compound & symmetry & functional & remark & result \\
\hline
orthorhombic Sn$_{2}$Hf & Fddd & r2SCAN+rVV10 & - & crystallographic density D$_{x}$ 10.44 g/cc; formation energy ΔE$_{cp}$ relative to the most competing phases 5 meV atom⁻¹; cohesive energy (E$_{coh}$) 4.86 eV per atom; N(E$_{F}$) 0.34 per eV per atom \\
monoclinic Ag$_{4}$KRbTe$_{3}$ & C2/m & r2SCAN+rVV10 & - & crystallographic density D$_{x}$ 5.98 g/cc; cohesive energy (E$_{coh}$) 2.97 eV per atom \\
tetragonal CuMnYAs$_{2}$ & I-4m2 & GGA-PBEsol & not the ground state & crystallographic density D$_{x}$ 7.011 g/cc; mean nearest-neighbour distance 2.547 angstrom; unit-cell parameter a 3.847 angstrom; c 11.43 angstrom; mean distance between the arsenic site and the 5 closest atoms 2.492 angstrom \\
cubic Sn$_{3}$SrSe$_{4}$ & Pm-3m & GGA-PBEsol & - & crystallographic density D$_{x}$ 5.799 g/cc; mean nearest-neighbour distance 3.007 angstrom; unit-cell parameter a 6.014 angstrom; average nearest-neighbor distance around Sn (CN = 6) 3.007 angstrom; average nearest-neighbor distance around Sr (CN = 6) 3.007 angstrom \\
Co12Ni10GeB6 & Fm-3m & r²SCAN & - & crystallographic density D$_{x}$ 8.45 g/cc; cohesive energy (E$_{coh}$) 5.06 eV per atom; N(E$_{F}$) 1.093 per eV per atom \\
monoclinic Au$_{3}$GdO$_{6}$ & C2/c & r²SCAN & - & crystallographic density D$_{x}$ 10.19 g/cc; formation energy ΔE$_{cp}$ relative to the most competing phases -11 meV atom⁻¹; cohesive energy (E$_{coh}$) 4.23 eV per atom \\
amorphous Hf–Lu–Al–O (20.8 at.% Hf, 12.2 at.% Lu, 2.9 at.% Al and 64.2 at.% O) & - & r2SCAN+rVV10 & a learned potential made the glass & dens. 9.016 g/cc; E 136.765 GPa; average cation coordination number 6.199; mean nearest-neighbour bond distance 2.137 angstrom; energy of formation from the elements -3.703 eV per atom \\
hexagonal Sc$_{2}$GdRb$_{3}$O$_{6}$ & P6$_{3}$22 & r²SCAN & - & crystallographic density D$_{x}$ 5.32 g/cc; formation energy ΔE$_{cp}$ relative to the most competing phases 17 meV atom⁻¹; cohesive energy (E$_{coh}$) 5.51 eV per atom \\
tetragonal Co$_{2}$K$_{5}$S$_{4}$Br & I4mm & GGA-PBEsol & - & crystallographic density D$_{x}$ 2.790 g/cc; mean nearest-neighbour distance 2.688 angstrom; unit-cell parameter a 9.880 angstrom; c 6.358 angstrom; average distance from the K site to its first coordination shell 3.373 angstrom \\
monoclinic SnMgLa$_{2}$Te$_{6}$ & P2$_{1}$/m & r2SCAN+rVV10 & - & crystallographic density D$_{x}$ 6.33 g/cc; formation energy ΔE$_{cp}$ relative to the most competing phases 48 meV atom⁻¹; cohesive energy (E$_{coh}$) 4.08 eV per atom; N(E$_{F}$) 0.18 per eV per atom \\
trigonal Cd$_{2}$HgPoTe$_{2}$ & P3m1 & r2SCAN+rVV10 & - & crystallographic density D$_{x}$ 6.91 g/cc; formation energy ΔE$_{cp}$ relative to the most competing phases 38 meV atom⁻¹; cohesive energy (E$_{coh}$) 2.13 eV per atom; N(E$_{F}$) 0.00 per eV per atom \\
cubic Pt$_{8}$Ru$_{8}$VSc$_{15}$ & F-43m & r²SCAN & - & crystallographic density D$_{x}$ 9.65 g/cc; formation energy ΔE$_{cp}$ relative to the most competing phases 43 meV atom⁻¹; cohesive energy (E$_{coh}$) 6.00 eV per atom; N(E$_{F}$) 0.21 per eV per atom \\
orthorhombic Mn$_{4}$B$_{4}$H & Pmm2 & r²SCAN & - & crystallographic density D$_{x}$ 6.26 g/cc; formation energy ΔE$_{cp}$ relative to the most competing phases 113 meV atom⁻¹; cohesive energy (E$_{coh}$) 4.75 eV per atom; N(E$_{F}$) 0.29 per eV per atom \\
amorphous Mg48Si45Ti7 oxynitride with 12% N & - & a learned potential & - & dens. 2.784 g/cc; number density 81.201 atoms/nm³; average cation coordination number 4.479 \\
amorphous Si–Ti–O (30 at.% Si, 3.3 at.% Ti and 66.7 at.% O) & - & r2SCAN+rVV10 & a learned potential made the glass & dens. 2.336 g/cc; E 66.023 GPa; average cation coordination number 4.035; mean nearest-neighbour bond distance 1.641 angstrom; energy of formation from the elements -3.000 eV per atom \\
rhombohedral Nb$_{4}$Ti$_{2}$CaSrBa$_{8}$O$_{24}$ & R-3m & r²SCAN & - & crystallographic density D$_{x}$ 5.92 g/cc; cohesive energy (E$_{coh}$) 6.34 eV per atom \\